Simulation summary

| crystal | symmetry | method | result |
|---|---|---|---|
| V2O2(CN2) | P-3m1 | DFT-r2SCAN | rms vibrational amplitude of nitrogen in the c direction at 298 K 0.066 Å; rms thermal displacement of N atoms normal to the c axis at 298 K 0.100 Å |
| As<sub>2</sub>Cl<sub>6</sub>O<sub>2</sub> | P2<sub>1</sub>/c | r²SCAN+rVV10 | r.m.s. amplitude of vibration of arsenic parallel to the a axis at 298 K 0.131 Å; u<sub>rms</sub>(As) along b at 298 K 0.148 Å; rms vibrational amplitude of arsenic in the c direction at 298 K 0.141 Å; r.m.s. amplitude of vibration of oxygen parallel to the a axis at 298 K 0.143 Å; u<sub>rms</sub>(O) along b at 298 K 0.140 Å; rms vibrational amplitude of oxygen in the c direction at 298 K 0.177 Å |
| CaIn2SnO6 | R3 | DFT-r2SCAN | rms vibrational amplitude of oxygen in the c direction at 298 K 0.082 Å; rms thermal displacement of O atoms normal to the c axis at 298 K 0.076 Å |
| CrF<sub>8</sub>H<sub>2</sub>K<sub>2</sub> | P2<sub>1</sub>/c | r²SCAN+U | r.m.s. amplitude of vibration of potassium parallel to the a axis at 298 K 0.150 Å; u<sub>rms</sub>(K) along b at 298 K 0.137 Å; rms vibrational amplitude of potassium in the c direction at 298 K 0.156 Å; r.m.s. amplitude of vibration of chromium parallel to the a axis at 298 K 0.111 Å; u<sub>rms</sub>(Cr) along b at 298 K 0.113 Å; rms vibrational amplitude of chromium in the c direction at 298 K 0.131 Å |